Computed values

At the r2SCAN+rVV10 level, C6H4BrNO2Pb (C2/c) shows a mean Bader charge on nitrogen atoms of -1.34 e, a mean Bader charge on hydrogen atoms of 0.12 e, a mean Bader charge on lead atoms of 1.33 e, a mean Bader charge on carbon atoms of 0.45 e, a mean Bader charge on oxygen atoms of -1.27 e and a mean Bader charge on bromine atoms of -0.63 e.

At the r2SCAN+SOC level, arsenopyrite-type RuSbS (remark: The undoped crystal's own electrons and holes change the coefficient by 10 μV/K or more up to 10¹⁹ per cm³ at 900 K, and the second set's often at heavier doping and lower temperature too. Those values hang on the gap, and on giving electrons and holes the same relaxation time. r2SCAN usually makes a gap too narrow. HSE06 gives these bands a gap of 1.49 eV) shows an intrinsic S at T = 600 K (DOS scattering model) of 108 μV/K and an intrinsic S at T = 900 K (DOS scattering model) of 36 μV/K.

At the HSE06 level, trigonal Co2TiP2 (#164) shows a volume of 12.5 Å3/atom.

At the r2SCAN+rVV10 level, Cmce BaB2Se6(001) with a C2/m Pt3Si(10-1) overlayer (remark: this method failed a lab check: work of separation) shows a work per unit area to separate the interface into two free surfaces of 0.653 J/m2.

At the r2SCAN with HSE06 band edges level, an Al_{Te} center in α-tellurium dioxide (optimal growth conditions for forming the defect) (remark: further charges may be stable) shows an energy of formation for net charge -1 with the electron chemical potential at the VBM of 3.60 eV.

According to r²SCAN, Ta2Nb10InSn3 (Pmmm) has a lightness (L*) of 79, a CIE 1976 a* coordinate of 1, a color parameter b* of 1 and a C* of 2.

According to r²SCAN, tetragonal AuAgYSi2 (#119) has a resistivity × MFP, worst axis of 20.8 ×10⁻¹⁶ Ω m².

At the HSE06 level, rhombohedral CrNaTe2 (#166) (remark: doubtful: the gap is so narrow that the bands may be inverted) shows a reciprocal of the direction-averaged inverse hole effective mass of 0.393 mₑ.

According to r2SCAN+U, monoclinic PuRb3Br6 (#14) has a net magnetization of 0.50 μB/atom.

At the diffusion Monte Carlo on cohesion (with LDA's fixed nodes, against r2SCAN) level, monoclinic Al3YO6 (#15) shows a DMC correction to the cohesive energy of 0.00 eV atom⁻¹.

At the r²SCAN level, rhombohedral Ga4IrRh2Y (#166) shows an Y 4d PDOS at E_F (states/eV/Y atom) of 0.47, a Rh 4d PDOS at E_F (states/eV/Rh atom) of 0.35, an Ir 5d PDOS at E_F (states/eV/Ir atom) of 0.23, a Ga 4s PDOS at E_F (states/eV/Ga atom) of 0.013 and a Ga 4p PDOS at E_F (states/eV/Ga atom) of 0.19.

According to PBEsol+DMFT, orthorhombic Ga2Mn3Si (#65) (cell parameters taken from Mn3Al2Si) has a largest persistent d-electron local moment in the paramagnet of 2.374 μB and a largest instantaneous d-electron local moment of 2.849 μB.